Simulation summary

According to DFT-LDA, W3NbC4 (Amm2) has a volume of the unit cell of 166.8 Å³, a number of formula units Z of 2 and a volume per atom of 10.42 Å³.
According to PET-OMAD-S (machine-learned potential), C1 Ge1 Si4 (Imm2, orthorhombic) has a cell volume V of 199.6 Å³, a number of atoms in the cell of 12 and a volume per atom of 16.63 Å³.
According to PET-MAD-S 1.6 (machine-learned potential), Zr2Pt2GaSb (I-42d) has a volume of the conventional unit cell (24 atoms) of 497.1 Å³.
According to r2SCAN meta-GGA, Fe2 Hf1 (I4/mmm, tetragonal) has a unit cell volume (Z = 4) of 183.0 Å³.
According to r²SCAN+U+rVV10, Bi2 Ni1 O5 (P-1, triclinic) has a conventional cell volume of 812.2 Å³ and a number of atoms in the cell of 64.
According to r²SCAN+D4, ordered TaTe₁.₅Se₀.₅ (Cm, monoclinic) has a volume of the conventional unit cell (12 atoms) of 310.2 Å³.
At the r²SCAN+U level, Mg5 Ni3 O18 Ta4 (P3, trigonal) shows a unit-cell volume of 321.0 Å³ and a number of formula units Z of 1.
At the PBE+D3(BJ) level, Al1 Ga1 N2 (R3m, rhombohedral) shows a unit cell volume (hexagonal axes) of 132.5 Å³ and a number of formula units Z of 3.
According to r2SCAN meta-GGA, Mo2 O8 U1 (Pban, orthorhombic) has a unit cell volume of 609.8 Å³ and a number of atoms in the cell of 44.
At the r2SCAN meta-GGA level, Al2 Au2 Ca1 Zn1 (P-3m1, trigonal) shows a cell volume (6 atoms) of 116.6 Å³.
According to MACE-MPA-0 (machine-learned potential), Co2 Ga3 La3 (C2/m, monoclinic) has a unit-cell volume of 348.5 Å³ and a number of atoms in the cell of 16.
According to HSE06 hybrid DFT, Pt4Au (R-3m) has a unit-cell volume (hexagonal axes) of 233.7 Å³, a number of atoms in the cell of 15 and a volume per atom of 15.58 Å³.
According to MACE-MPA-0+D3(BJ) (machine-learned potential), Bi1 Cl4 Li1 (C2/m, monoclinic) has a conventional cell volume (12 atoms) of 306.1 Å³.
At the r²SCAN+D3(BJ)-ATM level, K1 Li1 O1 (Cmce, orthorhombic) shows a volume of the unit cell of 340.1 Å³ and a number of atoms in the cell of 24.
According to SevenNet-l3i5 (machine-learned potential), CoNi2TiAl4 (Pmmm) has a unit cell volume (8 atoms) of 102.8 Å³.
At the GGA-PBEsol level, VHf2NbC4 (Cmmm) shows a unit-cell volume of 177.0 Å³ and a number of formula units Z of 2.
According to r2SCAN meta-GGA, ScNb₂MoC₃H (R3m, rhombohedral) has a unit cell volume (hexagonal axes) of 265.0 Å³, a number of atoms in the cell of 24 and a volume per atom of 11.04 Å³.
According to r2SCAN meta-GGA, Sc3Pd4Ga2 (C2/m) has a unit cell volume (18 atoms) of 314.8 Å³.
At the HSE06 hybrid DFT level, Ca1 In1 Li1 Lu1 (F-43m, cubic) shows a volume of the conventional unit cell (16 atoms) of 422.0 Å³.
According to GGA-PBEsol, Al2 Co1 Ir1 (P2₁, monoclinic) has a unit-cell volume of 103.6 Å³ and a number of formula units Z of 2.
At the r²SCAN+rVV10 level, monoclinic terbium oxyhydroxide shows a volume of the unit cell (8 atoms) of 88.64 Å³.
At the HISS level, Hf1 Si4 Ti1 Zr4 (P4/m, tetragonal) shows a volume of the conventional unit cell of 178.9 Å³ and a number of formula units Z of 1.
At the PET-OMAD-S (machine-learned potential) level, hexagonal BaTiO3 (P63/mmc) shows a volume of the conventional unit cell of 390.0 Å³ and a number of atoms in the cell of 30.
At the DFT-LDA level, ScO2 (Fm-3m) shows a unit cell volume of 123.8 Å³, a number of formula units Z of 4 and a volume per atom of 10.32 Å³.
According to r2SCAN meta-GGA, Nb1 O6 Ra2 Sc1 (Fm-3m, cubic) has a conventional cell volume of 579.2 Å³ and a number of formula units Z of 4.
According to HSE06 hybrid DFT, Ge1 Na1 S2 (P-1, triclinic) has a volume of the conventional unit cell of 606.2 Å³, a number of atoms in the cell of 24 and a volume per atom of 25.26 Å³.
At the HSE06 hybrid DFT level, Gd7Cu16ZnO32 (P1) shows a cell volume V of 617.7 Å³ and a number of formula units Z of 1.
According to GGA-PBEsol, Al1 Na1 Si1 (P4/nmm, tetragonal) has a unit cell volume of 123.1 Å³ and a number of atoms in the cell of 6.
At the r2SCAN meta-GGA level, H3 Pd1 Ra1 (I4/mmm, tetragonal) shows a unit cell volume (20 atoms) of 292.0 Å³.
At the r²SCAN+rVV10 level, Cu4 I2 O1 (I-42m, tetragonal) shows a volume of the unit cell of 307.0 Å³ and a number of formula units Z of 2.
According to PET-MAD-S 1.6 (machine-learned potential), Co2 Hf1 Si2 (I4/mmm, tetragonal) has a cell volume V (Z = 2) of 130.7 Å³ and a volume per atom of 13.07 Å³.
According to r²SCAN+SOC, Ir2 Mg1 Nb2 (P4/mbm, tetragonal) has a unit-cell volume of 173.0 Å³, a number of formula units Z of 2 and a volume per atom of 17.30 Å³.